Pt (111) on a Mg2V2O7 (001) substrate by r²SCAN+rVV10 with HSE06 band edges (remark: this method failed a lab check: a barrier's change between two metals on one substrate) -> n-type barrier height 0.733 eV, p-type barrier height 3.49 eV
Al (111)/single-layer GeS by r²SCAN+rVV10 with HSE06 band edges (remark: this method failed a lab check: a barrier's change between two contacts, against spectra) -> n-type barrier height 0.890 eV, p-type barrier height 1.51 eV
W (110) on a polar orthorhombic hafnia-type ZrO2 (110) substrate by r²SCAN+rVV10 with HSE06 band edges -> n-type barrier height 1.73 eV
Ag (100) on a CuGaO2 (01-12) substrate by r²SCAN+rVV10 with HSE06 band edges (remark: this method failed a lab check: a barrier's change between two metals on one substrate) -> n-type barrier height 0.613 eV, p-type barrier height 1.83 eV
Mo on CdZnTe2(001) by r²SCAN with HSE06 band edges (remark: this method failed a lab check: a barrier's change between two contacts on one III–V crystal; this method failed a lab check: a barrier's change between two nitrides or other such compounds on Si or Ge) -> n-type barrier height 0.82 eV
Mo (110)/single-layer WSSe (S side down) by r²SCAN+rVV10 with HSE06 band edges (remark: this method failed a lab check: a barrier's change between two contacts, against spectra) -> n-type barrier height 0.592 eV, p-type barrier height 1.338 eV
Si(001)/Sc3Si5(11-20) heterointerface with N atoms occupying Si sites, sheet concentration of 1.12×10¹⁴ atoms/cm² by HSE06 (remark: another sort of site lies lower; an idealized interface; the same calculation in r2SCAN failed its lab check) -> Schottky barrier height for electrons 0.19 eV, p-type Schottky barrier height 0.96 eV
ScRu/4H-SiC (0001) Schottky junction by r²SCAN with HSE06 band edges (remark: this method failed its lab check) -> n-type barrier height 1.11 eV, p-type barrier height 2.03 eV
Fd-3m LuIr2(110) on Fm-3m CaF2(110) by r²SCAN+rVV10 with HSE06 band edges (remark: this method failed a lab check: a barrier's change between two metals on one substrate) -> n-type barrier height 2.20 eV, p-type barrier height 7.29 eV
Fm-3m Au(111) on Cmcm Sr3Sn2O7(001), fit 2 by r²SCAN+rVV10 with HSE06 band edges (remark: this method failed a lab check: a barrier's change between two metals on one substrate) -> n-type barrier height 1.68 eV, p-type barrier height 2.45 eV
monolayer GaSe on Pb(111) by r²SCAN+rVV10 with HSE06 band edges (remark: this method failed a lab check: a barrier's change between two contacts, against spectra) -> n-type barrier height 0.590 eV, p-type barrier height 2.40 eV
Nb4AlC3 (0001) on a tetragonal PbTiO3 (100) substrate by r²SCAN+rVV10 with HSE06 band edges (remark: this method failed a lab check: a barrier's change between two metals on one substrate) -> n-type barrier height 0.218 eV, p-type barrier height 2.64 eV